DFT results

MnRhPtGa (F-43m) by rSCAN -> density of states N(E) averaged over approximately EF ± 0.2 eV 0.300 states/eV per atom, avg. Fermi velocity vF 6.615 10⁵ m/s, near-EF spin polarization 34.59 %, highest spin moment of any atom 3.963 Bohr magnetons
K3Ho2ScTe6 (C2/m) by r2SCAN+rVV10 (remark: 4f levels left out) -> distance to the convex hull 4 meV per atom, density 5.17 g/cm3, formation energy per atom including spin-orbit coupling -1.576 eV per atom
Co3S4 (Fd-3m), at 300 K by r2SCAN -> third-order force as a percentage of the second-order force for classical thermal displacements 15, 4ph percentage of the scattering rate of heat-carrying modes 4, percentage contribution of tunneling to thermal conductivity 1
cubic SrTiO3 (Pm-3m), Nb on Ti's site by DD-RSH-CAM (remark: The perfect crystal gains by a distortion that a defect or a carrier set off in another calculation, so it is probably unstable at 0 K, and these numbers are for the undistorted form) -> (+/0) defect level above the top of the valence band 4.07 eV, (+/0) defect level below the bottom of the conduction band 0.20 eV
CaPd2Ga3 (P6/mmm) by PET-MAD-S 1.6 (machine-learned potential) -> E_form -0.7 eV per atom
TlHg5Cl11 (C2/m), electron carriers by HSE06+SOC -> Seebeck coefficient at 300 K and a carrier concentration of 1e+18 cm⁻³ -448 uV/K, Seebeck coefficient at 300 K and a carrier concentration of 1e+19 cm⁻³ -254 uV/K, Seebeck coefficient at 300 K and a carrier concentration of 1e+20 cm⁻³ -91 uV/K
Y3Si5(0001)/Si(111), Cl interstitial at the interface, 0.65×10¹⁴ per cm² by r2SCAN (remark: another sort of site lies lower; an idealized interface; this method failed its lab check) -> segregation energy from bulk Si -3.08 eV, energy to transfer the dopant from the Y3Si5 interior to the interface 0.07 eV, electron Schottky barrier height shift, doped minus undoped 0.01 eV
(110)-oriented nickel metasilicate surface (C2/c) by r2SCAN+U -> surface energy γ 1.1 J/m^2
RaAlSi5O2N7 (P1), (021) surface by r2SCAN (remark: may be polar) -> surface energy γ 2.1 J/m^2
Mn2HfTe4 (C2/m), at 300 K by r2SCAN+rVV10 -> lattice thermal conductivity κL in the a direction 1.3 W/(m·K), κph ∥ b 2.1 W/(m·K), LTC along the c-axis 1.1 W/(m·K)
Pt2Ge/InP(110) stack by r2SCAN -> interface energy E_int 0.340 J/m^2
a-Al0.5Ti0.5O1.75 by r2SCAN+rVV10 (remark: a learned potential made the glass) -> harmonic specific heat at 100 K 0.220 J g⁻¹ K⁻¹, harmonic specific heat at 150 K 0.383 J g⁻¹ K⁻¹, harmonic specific heat at 200 K 0.522 J g⁻¹ K⁻¹, harmonic specific heat at 250 K 0.633 J g⁻¹ K⁻¹, harmonic specific heat at 300 K 0.717 J g⁻¹ K⁻¹, harmonic specific heat at 400 K 0.830 J g⁻¹ K⁻¹
MgInAsTe (Pca21), neutral missing tellurium atom by r2SCAN+rVV10 -> vacancy-induced change in total magnetic moment 0.00 Bohr magnetons
AuCuSe (Cmcm) by MACE-MPA-0 (machine-learned potential) -> isotropic shear modulus μ (Hill approximation) 16.48 GPa, aggregate Young's modulus Y (VRH) 44.28 GPa, ν_VRH 0.344, isotropic aggregate VP 2.782 km/s, transverse sound velocity vt of the polycrystalline aggregate 1.357 km/s, Debye characteristic temperature from elastic data 164.5 K
Fr3KPo2 (P-4m2) by r2SCAN+rVV10 -> 3p-projected electron count per K site in the occupied bands 6.0, centroid of the occupied K 3p PDOS (E_VBM = 0) -14.50 eV, 6p-projected electron count per Po site in the occupied bands 5.3, centroid of the occupied Po 6p PDOS (E_VBM = 0) -0.47 eV
NaCu3TiSe4 (Cm) by strained cells' levels (r2SCAN, without spin-orbit coupling) -> conduction-band deformation potential 0.4 eV
HfCoZn2 (Pmmn) by r2SCAN+SOC -> Hf orbital magnetic moment (spin quantization axis along c) -0.004 Bohr magnetons, Co orbital magnetic moment (spin quantization axis along c) 0.082 Bohr magnetons, orbital moment μL of Hf for b-axis magnetisation -0.011 Bohr magnetons, orbital moment μL of Co for b-axis magnetisation 0.059 Bohr magnetons
Ta2Nb4W (P-1) by r2SCAN -> mean Bader atomic volume of tantalum 17.9 Å³, mean Bader atomic volume of niobium 16.9 Å³, mean Bader atomic volume of tungsten 20.1 Å³
CoNiTe2O2 (P4mm), +2.4% biaxial strain in the (001) plane by PBEsol -> density of states N(E) averaged over approximately EF ± 0.2 eV 0.696 states/eV per atom, near-EF spin polarization 0.12 %, highest spin moment of any atom 0.527 Bohr magnetons, average in-plane stress (tensile positive) 4.106 GPa
cesium tetrafluoroantimonate (Pbam), hydrogen in an interstitial position by HSE06 -> (+/-) defect level above the top of the valence band 3.39 eV, (+/-) defect level below the bottom of the conduction band 2.45 eV
calcio-olivine (calcium orthosilicate) by r2SCAN -> G-modulus 53 GPa, tensile modulus 135 GPa [expt.: Ca2SiO4 (phase not stated): Young's modulus = 140 GPa]
K2MnH6 (Fm-3m), substitutional bismuth on the manganese site, 1 in 4 by MN15-L -> highest spin moment of any atom 3.630 Bohr magnetons
AgTi3S6 (P-31c) by r2SCAN -> ħω_p (intraband, unscreened) 2.24 eV, lowest principal unscreened plasma frequency 1.17 eV, lowest plasmon energy 0.69 eV, width of the transparent window on the high-energy side of the plasmon 0.00 eV, solar absorptance of an opaque sample 65 %, luminous transmittance T_lum for a 10 nm thin film 46 %
C14H10Au2CuN6 (P21/c) by r2SCAN+rVV10 -> magnitude of the spin contribution to the copper magnetic moment in the presence of SOC 0.68 Bohr magnetons, net spin moment with SOC 1.00 μB per formula unit
Nd3Au3Sb4 (I-43d) by r2SCAN+rVV10 -> mean on-site interatomic force constant (IFC) for Nd 99 N/m, mean on-site interatomic force constant (IFC) for Au 104 N/m, mean on-site interatomic force constant (IFC) for Sb 109 N/m
B2 HfCo by r2SCAN+rVV10 -> hyperbolic bandwidth 0.00 eV, CIELAB chroma C*ab 6, L* colour parameter 71, color coordinate a* 1, b* color value (+ yellow, − blue) -6, minimum plasma energy over polarizations 4.80 eV
C11H16BNO4 (P21) by HSE06 -> computed band-gap energy 5.2 eV
CaPd6Au5 (Immm) by r2SCAN -> EFG Vzz (Ca) 1.20 ×10²¹ V/m², electric field gradient asymmetry η at the calcium nucleus 0.54, magnitude of e²qQ/h at the Ca site 1.18 MHz, highest zero-field quadrupole resonance frequency of the Ca nuclei 0.245 MHz
Zr4AlIn (Pmma) by PET-OMat-S (machine-learned potential) -> volume per atom 22 Å3/atom
Ca2Ag12Al5 (R-3m) by r2SCAN -> volume-normalised absorption cross-section of a small spherical particle in water over 400–700 nm 21 μm²/μm³, volume-normalised absorption cross-section of a small spherical particle in water over 700–1350 nm 2.6 μm²/μm³
MnFe4Co2Pd (P4/mmm) by HSE06 (remark: doubtful: it includes the strain energy of another functional's geometry) -> E_form -0.1 eV per atom
TiBr2Cl (Amm2) by rev-vdW-DF2 (remark: doubtful: the gap is so narrow that the bands may be crossed or inverted) -> computed minimum vertical band gap 0.120 eV